crystal  symmetry  functional  magnetic ions' share of the states at the poorer edge of the gap by DMFT, taken as 0 if there is no gap or a wide band sets it [%]  mean lasting moment of the Mn atoms by DMFT [μB]
MnOs3  P6_3/mmc  r2SCAN+DMFT at 600 K with a fixed double counting  0.00  0.34